Q: What does r2SCAN with HSE06 band edges give for an Al-for-Si substitution (Al$_{Si}$) in monoclinic BaSrMgSi$_2$O$_7$ (#4) (2a site (0.46, 0.2, 0.88), most favorable growth conditions for the defect)?
A: The ΔE$_f$(q = +2) with the Fermi energy at the VBM is 1.28 eV, the ΔE$_f$(q = 0) with the Fermi energy at the VBM is 1.81 eV and the ΔE$_f$(q = -1) with the Fermi energy at the VBM is 3.81 eV.

Task: estimate the r2SCAN with HSE06 band edges result for a Nd-for-Sr substitution (Nd$_{Sr}$) in monoclinic Sr$_2$Sb$_2$O$_2$Se$_3$ (#12) (at the defect's most favorable μ limit) (remark: By its imaginary polar vibration the perfect crystal would distort at 0 K, and these numbers are for the undistorted form).
Answer: ΔE$_f$(q = +1) with the Fermi energy at the VBM 0.17 eV and ΔE$_f$(q = -1) with the Fermi energy at the VBM 1.89 eV

Task: estimate the r2SCAN with HSE06 band edges result for a Mg-for-In substitution (Mg$_{In}$) in rhombohedral InF$_3$ (#167) (at the defect's most favorable μ limit) (remark: further charges may be stable).
Answer: ΔE$_f$(q = -1) with the Fermi energy at the VBM 3.94 eV

Q: What does r2SCAN with HSE06 band edges give for a F-for-O substitution (F$_{O}$) in orthorhombic BiVO$_4$ (defect on 8d at 0.15, 0.31, 0.04, under the growth conditions where it forms most easily)?
A: The ΔE$_f$(q = +1) with the Fermi energy at the VBM is -2.20 eV and the ΔE$_f$(q = 0) with the Fermi energy at the VBM is 0.34 eV.